Calculated properties

Formula	Symmetry	Case	Functional	Remark	Result
rock-salt NbN (100) contact on orthorhombic PtO$_2$ (110)	-	-	r2SCAN+rVV10 with HSE06 band edges	this method failed a lab check: a barrier's change between two metals on one substrate	Φ$_{Bn}$ 1.00 eV; Φ$_{Bp}$ 1.11 eV
Ca2LaRh	Cmcm	-	r²SCAN	-	plasma frequency along the a axis 1.8 eV; ħω_p,b 1.9 eV; ħω_p,c 1.5 eV
silver trifluoride	P3$_2$21	-	HSE	-	theoretical band-gap energy 1.94 eV
AuCa$_2$MgN	P4/mmm	-	r²SCAN	-	absolute value of eQV_zz/h at the magnesium nucleus 26.2 MHz; highest nuclear quadrupole resonance frequency of magnesium 7.85 MHz; EFG tensor eigenvalue V$_{zz}$ for N 3.27 ×10²¹ V/m²; nitrogen electric field gradient (EFG) asymmetry parameter 0.00; absolute value of eQV_zz/h at the nitrogen nucleus 1.61 MHz; highest nuclear quadrupole resonance frequency of nitrogen 1.21 MHz
CrO$_6$PtSb	P4$_2$nm	-	r2SCAN+U shifted to the HSE06 gap	-	static refractive index n(0) 2.28; clamped-ion dielectric permittivity ε(∞) 5.21; refractive index at 589 nm 2.36; zero-frequency electronic birefringence Δn(0) 0.181; double refraction for 589 nm light 0.194; Abbe coefficient 21
NdRh3C	Pm-3m	holes	r2SCAN+SOC	The undoped crystal's own electrons and holes change the coefficient by 10 μV/K or more up to 10²¹ per cm³ at 300 K, up to 10²¹ at 600 K and up to 10²¹ at 900 K, and the second set's often at heavier doping and lower temperature too. Those values, of which some even have their sign reversed, hang on the overlap, and on giving electrons and holes the same relaxation time. r2SCAN can close a real gap. In the DFT code and without spin-orbit coupling, HSE06 gives these bands no gap	900 K Seebeck coefficient when doped to 1e+18 carriers per cubic centimeter -13 μV K⁻¹; 900 K Seebeck coefficient when doped to 1e+19 carriers per cubic centimeter -13 μV K⁻¹; 900 K Seebeck coefficient when doped to 1e+20 carriers per cubic centimeter -12 μV K⁻¹; 900 K Seebeck coefficient when doped to 1e+21 carriers per cubic centimeter 1 μV K⁻¹
FeGaLa$_2$O$_6$	P2$_1$/c	-	r2SCAN+U	-	EFG tensor eigenvalue V$_{zz}$ for Ga -0.54 ×10²¹ V/m²; gallium electric field gradient (EFG) asymmetry parameter 0.32; absolute value of eQV_zz/h at the gallium nucleus 2.23 MHz; highest nuclear quadrupole resonance frequency of gallium 1.13 MHz
Ba$_5$P$_4$	Cmce	-	diffusion Monte Carlo on cohesion (with LDA's fixed nodes)	-	diffusion Monte Carlo cohesive energy 3.79 eV atom⁻¹